Calculated properties

crystal  symmetry  functional  result
NaInSn₂Br₈  P2/m  r2SCAN+rVV10  field gradient Vzz (Na) 0.67 ×10²¹ V/m²; field gradient's asymmetry (Na) 0.52; quadrupole coupling size (Na) 1.68 MHz; highest NQR line (Na) 0.876 MHz; field gradient Vzz (In) -1.81 ×10²¹ V/m²; field gradient's asymmetry (In) 0.78
KPbInBr₆  P-31c  r2SCAN+rVV10  field gradient Vzz (In) -0.33 ×10²¹ V/m²; field gradient's asymmetry (In) 0.00; quadrupole coupling size (In) 6.19 MHz; highest NQR line (In) 1.03 MHz; field gradient Vzz (Br) 21.4 ×10²¹ V/m²; field gradient's asymmetry (Br) 0.86
Eu₂(C₂O₄)(HPO₃)₂·4H₂O  P-1  DFT-r2SCAN  field gradient Vzz (C) 3.83 ×10²¹ V/m²; field gradient's asymmetry (C) 0.29; field gradient Vzz (P) 2.46 ×10²¹ V/m²; field gradient's asymmetry (P) 0.84
NiCuZnAl  P4mm  DFT-r2SCAN  field gradient Vzz (Al) 0.21 ×10²¹ V/m²; field gradient's asymmetry (Al) 0.00; quadrupole coupling size (Al) 0.760 MHz; highest NQR line (Al) 0.228 MHz
TiRhPt₄  C2/m  DFT-r2SCAN  field gradient Vzz (Ti) 1.40 ×10²¹ V/m²; field gradient's asymmetry (Ti) 0.68; quadrupole coupling size (Ti) 8.38 MHz; highest NQR line (Ti) 1.71 MHz; field gradient Vzz (Rh) 2.51 ×10²¹ V/m²; field gradient's asymmetry (Rh) 0.79
Ti₄Pd₄Zn  I4/mmm  DFT-r2SCAN  field gradient Vzz (Ti) 0.28 ×10²¹ V/m²; field gradient's asymmetry (Ti) 0.67; quadrupole coupling size (Ti) 1.65 MHz; highest NQR line (Ti) 0.336 MHz; field gradient Vzz (Pd) 2.88 ×10²¹ V/m²; field gradient's asymmetry (Pd) 0.27
NbFeAl₂  P4/mmm  DFT-r2SCAN  field gradient Vzz (Al) -0.74 ×10²¹ V/m²; field gradient's asymmetry (Al) 0.00; quadrupole coupling size (Al) 2.62 MHz; highest NQR line (Al) 0.787 MHz
Ca₃Te₂Se  Immm  r2SCAN+rVV10  field gradient Vzz (Te) 1.84 ×10²¹ V/m²; field gradient's asymmetry (Te) 0.51; field gradient Vzz (Se) -2.26 ×10²¹ V/m²; field gradient's asymmetry (Se) 0.24
HfTa₅C₄  C2/m  DFT-r2SCAN  field gradient Vzz (Hf) -1.68 ×10²¹ V/m²; field gradient's asymmetry (Hf) 0.77; quadrupole coupling size (Hf) 137 MHz; highest NQR line (Hf) 27.5 MHz
LaMg₃Pt  P2₁/m  DFT-r2SCAN  field gradient Vzz (La) 7.26 ×10²¹ V/m²; quadrupole coupling size (La) 36.2 MHz; highest NQR line (La) 7.73 MHz
FrNiCl₃  P6₃/mmc  r2SCAN+U+rVV10  field gradient Vzz (Cl) -8.57 ×10²¹ V/m²; field gradient's asymmetry (Cl) 0.44; quadrupole coupling size (Cl) 16.9 MHz; highest NQR line (Cl) 8.74 MHz
Ca2AlCrO5  Ima2  r2SCAN+U  field gradient Vzz (Ca) 2.47 ×10²¹ V/m²; field gradient's asymmetry (Ca) 0.92; quadrupole coupling size (Ca) 2.44 MHz; highest NQR line (Ca) 0.475 MHz; field gradient Vzz (Al) -2.41 ×10²¹ V/m²; field gradient's asymmetry (Al) 0.10